DFT results

When Ba3BAsS7 (space group #62) is calculated with r²SCAN+rVV10, the electron band mass is 0.81 m_e.